intermetallic TiNiAl6 [No. 12], ordered C2/m structure with 83% unlike-atom pairs; HSE12s; computed band gap Eg 0.00 eV
gallium zirconium iodide Ga2ZrI6 [No. 148], (11-26) slab; r2SCAN+D4; surface energy σ 0.16 J/m^2
intermetallic GdYbAg2 [No. 225]; DFT-r2SCAN; unscreened Drude plasma frequency ħω_p 4.37 eV; ħω of the lowest plasmon 11.17 eV; −ε1/ε2 at 633 nm 0.90; total solar absorptance of an opaque surface 36 %; VLT (10 nm film) 48 %; average imaginary part of the interband relative permittivity (800–2500 nm) 30
CdPb4S3Se2 [No. 160]; DFT-PBEsol; cell volume per atom 25.4 Å3/atom
Ca4F5N [No. 71]; DFT-r2SCAN; E_hull 39 meV per atom; atomization energy per atom 5.17 eV/atom; mass density 3.00 g/cm3
S2Se4Ti3 [No. 156], -1% (0001) biaxial strain; HSE06+D3(BJ); mean density of states in a window of roughly ±0.2 eV centred on EF 0.132 states/eV per atom; E(ε) − E(0) 2.132 meV per atom; mean in-plane stress σ∥ (positive = tensile) -1.686 GPa
FeO6TeYb [No. 163]; r2SCAN+U; electron effective mass m* 11.00 m_e
B2 AuMg; DFT-r2SCAN (remark: metallic, and in good metals electrons carry most of the heat); electronic thermal conductivity κe at 300 K estimated using the Wiedemann-Franz law 130 W/(m·K); B/G ratio 2.77; vl 3.61 km/s; speed of sound (transverse waves) 1.78 km/s; Debye-averaged speed of sound 2.00 km/s; T_Debye 229 K; minimum lattice thermal conductivity 0.59 W/(m·K)
monoclinic HfO2 [No. 14], oxygen–oxygen complex (O_{i}–O_{i}); DFT-HSE06 (remark: O_i–O_i(-4) may not be converged); E_bind for Fermi level in the middle of the gap (energy cost of separating the pair) -0.47 eV; E_bind for Fermi level at the conduction band minimum (energy cost of separating the pair) -0.47 eV
Ba2SeTe [No. 166]; r2SCAN+rVV10; computed band gap Eg 1.96 eV
C10H9N3O2S2 [No. 2]; r2SCAN+rVV10 shifted to the HSE06 gap; refractive index extrapolated to infinite wavelength 2.04; ε∞ 4.14; refractive index at a wavelength of 589 nm 2.36; Δn(λ → ∞) 0.925; birefringence Δn at 589 nm 1.548; E_onset (direct absorption, α = 1/μm) 2.38 eV
strontium hafnium sulfide Sr2HfS4 [No. 55], +0.5% [010] uniaxial strain; MGGAC; computed band gap Eg 2.19 eV
Cl2F6K3Re [No. 12]; r2SCAN shifted to the HSE06 gap; refractive index extrapolated to infinite wavelength 1.57; ε∞ 2.47; Δn(λ → ∞) 0.051; birefringence Δn at 589 nm 0.809; E_onset (direct absorption, α = 1/μm) 1.99 eV; computed onset–gap separation (E_onset − E_gap) 0.00 eV
hübnerite (MnO4W), ion: H, by: interstitial, directions: 3; a search for hops corrected in HSE06 (with a learned potential, which alone relaxed some or all structures) (remark: here with no correction for the supercell's size); energy barrier for interstitial hydrogen migration in three dimensions with the HSE06 hybrid functional 0.879 eV
O1-NiO2, shear strain of +2.4% between the [1-100] and [0001] directions; HSE06+D3; wavenumber of the lowest-lying optical phonon at the Brillouin zone centre (negative if imaginary) 575.1 cm^-1
lanthanum tantalum niobium oxide La2TaNbO8 [No. 3]; G0W0+BSE (remark: doubtful); lowest direct exciton binding energy 0.939 eV; real part of the complex refractive index at 589 nm with excitonic effects 2.171
indium aluminum gallium sulfide In2AlGaS4 [No. 8]; DFT-HSE06; computed band gap Eg 1.56 eV
BBi6Ti10 [No. 162]; DFT-r2SCAN; computed band gap with SOC 0.00 eV
barium strontium tin oxide BaSrSnO4 [No. 63]; vdW-DF2; electron effective mass m* 0.38 m_e
cobalt nickel silicide CoNi3Si4 [No. 11]; DFT-r2SCAN; Co-3d N(EF) per eV per Co atom 0.45; Ni-3d N(EF) per eV per Ni atom 0.26; Si-3p N(EF) per eV per Si atom 0.15
titanium vanadium carbide Ti5VC6 [No. 12], Ti and V on each other's sites, charge: 0; DFT-r2SCAN; energy required to interchange two atoms on nearby lattice sites 0.03 eV
CoO10P2V2 [No. 14]; r2SCAN+U; Co-projected ⟨ωph⟩ 208 cm^-1; V-projected ⟨ωph⟩ 344 cm^-1; P-projected ⟨ωph⟩ 643 cm^-1; O-projected ⟨ωph⟩ 506 cm^-1
Sr2AuZn4Si3 [P-4m2]; DFT-r2SCAN; density of states at the Fermi level with spin-orbit coupling 0.27 per eV per atom
yttrium scandium germanide YScGe [No. 189]; DFT-r2SCAN; magnetization 0.33 T; spin polarization at EF 82 %